Calculated properties

## MoAg8 [I4/mmm, tetragonal]
DFT (PBEsol) results
unit-cell volume: 301.2 Å³
number of formula units Z: 2

## tin carbide (SnC) [P6_3mc, hexagonal]
DFT (PBEsol) results
cell volume V (Z = 4): 126.8 Å³

## scandium aluminate (ScAlO3) [Cm, monoclinic]
DFT (PBE) results
cell volume V: 221.0 Å³
number of formula units Z: 4

## Ta3AlC2 MAX phase
DFT (PBEsol) results
conventional cell volume (12 atoms): 156.5 Å³

## V5RuSi2 [P-4m2]
optB86b-vdW results
unit cell volume: 101.6 Å³
number of formula units Z: 1

## MoRu3 [Pm-3m, cubic]
DFT (PBE) results
conventional cell volume (4 atoms): 57.30 Å³
volume per atom: 14.33 Å³

## Ge2Sb2Se5 [Cm]
r2SCAN meta-GGA results
cell volume (18 atoms): 479.9 Å³

## CaZnPb [P6_3mc, hexagonal]
r2SCAN meta-GGA results
unit cell volume: 148.7 Å³
number of atoms in the cell: 6